We ran PET-MAD-S 1.6 (machine-learned potential) on InN5Sc2Y2 [I4/mmm] and found that its unit cell volume is 261.0 Å³ and its number of atoms in the cell is 20.

When SnGeSi4 [Imm2] is calculated with GFN1-xTB (tight binding), the cell volume (Z = 2) is 286.2 Å³.

When InPu [P4/mmm] is calculated with r2SCAN meta-GGA, the unit-cell volume (Z = 1) is 51.94 Å³ and the volume per atom is 25.97 Å³.

We ran r2SCAN meta-GGA on Hf3CN [R-3] and found that its cell volume (hexagonal axes) is 427.5 Å³ and its number of formula units Z is 6.